Calculated properties

When the S_P–Mg_Ga complex in zinc-blende GaP (F-43m) is calculated with DFT-HSE06, the net spin moment (charge 0) is 0 μB.
When the Zr_Al–Ti_Al complex in sapphire (Al2O3) is calculated with DFT-HSE06, the net spin moment (charge +2) is 0 μB, the net spin moment (charge +1) is 1 μB, the net spin moment (charge 0) is 2 μB and the net spin moment (charge -1) is 1 μB.
We ran DFT-HSE06 on the Zn_Ga–Te_Sb complex in zinc-blende GaSb (F-43m) and found that its net spin moment (charge 0) is 0 μB.
When the Si_i–Pt_Si complex in diamond cubic Si is calculated with DFT-HSE06 (remark: Pt_Si–Si_i(0) has rearranged away from the named sites), the net spin moment (charge 0) is 0 μB.
We ran DFT-HSE06 on the Mg_Zr–Ca_Zr complex in baddeleyite (ZrO2) and found that its net spin moment (charge -4) is 0 μB.
We ran DFT-HSE06 on N on C's site in 4H-SiC (P63mc) and found that its net spin moment (charge +1) is 0 μB.
We ran DFT-HSE06 on the Va_O–W_Hf complex in ordered Hf0.5Zr0.5O2 (Pc) (chemically ordered alloy) (remark: some electrons of W_Hf–v_O(-4) may be the host's own) and found that its net spin moment (charge -4) is 0 μB.
When the Na_Ca–Na_Ca complex in fluorite CaF2 is calculated with DFT-HSE06 (remark: another spin is within 0.1 eV), the net spin moment (charge +1) is 1 μB and the net spin moment (charge 0) is 2 μB.
We ran DFT-HSE06 on the N_O–Ca_Ga complex in monoclinic Ga2O3 (remark: Ca_Ga–N_O(+1) has rearranged away from the named sites; the host may rearrange around Ca_Ga–N_O(+1)) and found that its net spin moment (charge +1) is 1 μB.
We ran DFT-HSE06 on In on Hf's site in HfO2 (Pca21) (remark: the host may rearrange around In_Hf(+1)) and found that its net spin moment (charge +1) is 2 μB.
When C_S in molybdenite (MoS2) (P6_3/mmc) is calculated with DFT-HSE06, the net spin moment (charge 0) is 0 μB, the net spin moment (charge -1) is 1 μB and the net spin moment (charge -2) is 0 μB.
We ran DFT-HSE06 on As on Si's site in zinc-blende SiGe (F-43m) (an ordered alloy) and found that its net spin moment (charge +1) is 0 μB.